DFT results

r²SCAN gives Sr$_{3}$Ge$_{5}$ (Cmcm) a first-neighbor distance r(Ge–Ge) of 2.60 Å and a shortest Sr–Ge distance of 3.18 Å.
r²SCAN gives KZnBe3F9 (P-6c2) a shortest Be–F distance of 1.53 Å, a shortest Zn–F distance of 2.02 Å and a shortest K–F distance of 2.71 Å.
r2SCAN+U predicts that Li$_{5}$Fe$_{2}$(CO$_{3}$)$_{2}$(PO$_{4}$)$_{2}$ (P1) has a shortest C–O distance of 1.25 Å, a shortest P–O distance of 1.52 Å, a shortest Li–O distance of 1.90 Å and a shortest Fe–O distance of 1.97 Å.
r²SCAN gives CaAg6F8 (R-3) a shortest Ag–F distance of 2.25 Å and a shortest Ca–F distance of 2.35 Å.
r2SCAN+rVV10 gives MgZr$_{4}$Te$_{8}$ (C2/m) a shortest Zr–Te distance of 2.88 Å and a shortest Mg–Te distance of 2.89 Å.
r²SCAN gives YSc$_{2}$PtGa$_{3}$Ge$_{2}$ (Amm2) a shortest Pt–Ga distance of 2.56 Å, a shortest Ga–Ge distance of 2.60 Å, a shortest Sc–Pt distance of 2.79 Å and a shortest Y–Pt distance of 2.90 Å.
r²SCAN predicts that YNbB$_{4}$ (Immm) has a first-neighbor distance r(B–B) of 1.81 Å, a shortest Nb–B distance of 2.55 Å and a shortest Y–B distance of 2.56 Å.
r2SCAN+U gives Mn$_{2}$FeGaO$_{6}$ (P1) a shortest Mn–O distance of 1.90 Å, a shortest Ga–O distance of 1.91 Å and a shortest Fe–O distance of 1.94 Å.
r2SCAN+rVV10 predicts that ordered MgTe$_{0.5}$Se$_{0.5}$ (Cm) has a shortest Mg–Se distance of 2.57 Å and a shortest Mg–Te distance of 2.76 Å.
r²SCAN predicts that PtSnS (Pca2$_{1}$) has a shortest Pt–S distance of 2.49 Å and a shortest Sn–S distance of 2.52 Å.
r²SCAN predicts that TiTa2Fe3 (P4/mmm) has a shortest Ta–Fe distance of 2.62 Å and a shortest Ti–Fe distance of 2.62 Å.
r²SCAN predicts that MnBAsO (Pmc21) has a shortest B–O distance of 1.39 Å, a shortest B–As distance of 2.23 Å and a shortest Mn–As distance of 2.46 Å.
r2SCAN+rVV10 gives NaLiNbCl$_{6}$ (P$\bar{3}$1c) a shortest Nb–Cl distance of 2.42 Å, a shortest Li–Cl distance of 2.53 Å and a shortest Na–Cl distance of 2.77 Å.
r2SCAN+rVV10 predicts that US2Br2 (C2/m, no. 12) has a first-neighbor distance r(S–S) of 2.06 Å, a shortest U–S distance of 2.77 Å and a shortest U–Br distance of 2.86 Å.
r²SCAN gives Sc$_{2}$CuSb$_{4}$ (P$\bar{4}$m2) a shortest Cu–Sb distance of 2.51 Å, a first-neighbor distance r(Sb–Sb) of 2.99 Å and a shortest Sc–Cu distance of 3.02 Å.
r²SCAN predicts that Ba$_{4}$Ga$_{3}$Ge (Pmm2) has a first-neighbor distance r(Ga–Ga) of 2.65 Å, a shortest Ga–Ge distance of 2.72 Å, a shortest Ba–Ga distance of 3.45 Å and a shortest Ba–Ge distance of 3.45 Å.
r²SCAN predicts that TaCuGa (I4/mmm) has a shortest Cu–Ga distance of 2.46 Å and a shortest Ta–Ga distance of 2.63 Å.
r²SCAN predicts that Sc$_{2}$MnSi$_{2}$ (C2/m) has a shortest Mn–Si distance of 2.38 Å, a first-neighbor distance r(Si–Si) of 2.40 Å and a shortest Sc–Si distance of 2.76 Å.
r²SCAN predicts that BiRhGeO6 (P-31c) has a shortest Ge–O distance of 1.89 Å, a shortest Rh–O distance of 1.95 Å and a shortest Bi–O distance of 2.34 Å.
r²SCAN predicts that strontium yttrium tin oxide (Sr2YSnO6) (P21/c, no. 14) has a shortest Sn–O distance of 2.06 Å, a shortest Y–O distance of 2.22 Å and a shortest Sr–O distance of 2.52 Å.
r2SCAN+rVV10 predicts that CsRb3Na2I6 (C2/m) has a shortest Na–I distance of 3.24 Å, a shortest Rb–I distance of 3.49 Å and a shortest Cs–I distance of 3.66 Å.
r²SCAN gives La$_{2}$RhIr (P2$_{1}$/m) a shortest Rh–Ir distance of 2.86 Å and a shortest La–Ir distance of 2.94 Å.
r2SCAN+rVV10 predicts that C10H7BrN2 (P21/c) has a shortest H–N distance of 1.01 Å, a shortest C–H distance of 1.08 Å, a shortest C–N distance of 1.16 Å, a first-neighbor distance r(C–C) of 1.37 Å and a shortest C–Br distance of 1.91 Å.
r²SCAN predicts that K3NaBe2H8 (P-3m1) has a shortest Be–H distance of 1.43 Å, a shortest Na–H distance of 2.25 Å and a shortest K–H distance of 2.62 Å.